First-principles data

TaRhCu (space group No. 44) by DFT (r2SCAN) => density of states at the Fermi energy 0.58 per eV per atom
PbS (space group No. 176) by DFT (r2SCAN) => r2SCAN E_g w/o SOC 1.68 eV; vs experimental value: PbS (phase not stated): band gap = 0.4 eV (195 K)
Ca3Au7Si4 (space group C2/m) by DFT (r2SCAN) => unscreened Drude ħω_p 3.89 eV, lowest bare plasma energy over all polarisations 2.76 eV, energy of the lowest plasmon mode 12.68 eV, fraction of incident sunlight absorbed by an opaque specimen 44 %, daylight transmission at 10 nm thickness 24 %, spectral width of the indefinite-permittivity range 0.00 eV
RbTbIn2I6 (space group No. 146) by r2SCAN+rVV10 => in-plane (ab) hole effective mass 0.73 mₑ, m_h* (∥ c) 1.4 mₑ
RbBaCoH6 (space group No. 216) by DFT (r2SCAN) => EFG tensor eigenvalue V_zz for Rb 0.00 ×10²¹ V/m², EFG tensor eigenvalue V_zz for Ba 0.00 ×10²¹ V/m², EFG tensor eigenvalue V_zz for Co 0.00 ×10²¹ V/m², EFG tensor eigenvalue V_zz for H 0.98 ×10²¹ V/m², asymmetry parameter of the electric field gradient at H 0.08, modulus of the hydrogen nuclear quadrupole coupling e²Qq/h 0.068 MHz
Zr4GeSi3 (space group P21/m) by DFT (r2SCAN) => shear modulus μ 93 GPa, E 230 GPa
SrMgMn(PO4)2 (space group No. 2) by Boltzmann equation in r2SCAN+U => mean relative phonon linewidth at 300 K (BTE, r2SCAN+U) 9.29 %
high-pressure δ-V2O5 by DFT (r2SCAN) => elastic tensor component C44 41.8 GPa, elastic tensor component C55 69.2 GPa, elastic tensor component C66 73.0 GPa, elastic tensor component C15 -38.2 GPa, elastic tensor component C25 -0.5 GPa, elastic tensor component C35 -14.5 GPa
Sc2GaP (space group No. 63), -0.5% equibiaxial strain in (001) by MACE-MPA-0 (machine-learned potential) => V/N 19.5 Å^3/atom
InBiSe2 (space group No. 160) by PET-OMAD-S (machine-learned potential) (remark: without LO-TO splitting) => highest-frequency Γ mode without LO–TO splitting 139 cm^-1
Y2In3Ga3 (space group No. 47) by DFT (r2SCAN) => mean net atomic charge of Y from Bader analysis 1.48 e, mean net atomic charge of In from Bader analysis -0.38 e, mean net atomic charge of Ga from Bader analysis -0.61 e
Zn4SSe3 (space group No. 8), -1.5% equibiaxial strain in (001) by hybrid DFT (HSE06) => calculated min. direct gap 2.582 eV
GdSb2O4I (space group No. 123) by DFT (r2SCAN) => in-plane (ab) hole effective mass 0.47 mₑ
CaRuGa5 (space group No. 123) by DFT (r2SCAN) => ω_p 4.69 eV, v_F,rms 6.12 ×10⁵ m/s, product of electrical resistivity ρ and carrier mean free path λ 15.3 ×10⁻¹⁶ Ω m², smallest principal plasma frequency 4.57 eV, highest plasma frequency ω_p in any direction 4.75 eV, resistivity–mean free path product along the best axis 14.4 ×10⁻¹⁶ Ω m²
tetragonal TaMoN(001)/tetragonal ZnGa2Te4(001), lattice match 2 by r2SCAN+rVV10 => shortest interatomic distance across the interface 2.62 Å, dipole-induced potential shift at the interface -1.74 eV
Ba2PdZn (space group No. 160) by r2SCAN+rVV10 (remark: metallic, and in good metals electrons carry most of the heat) => B/G ratio 2.81, longitudinal sound velocity v_L 2.40 km/s, transverse sound velocity 1.18 km/s, average acoustic velocity 1.33 km/s, Debye temperature 118 K, minimum lattice thermal conductivity κ_min 0.24 W/mK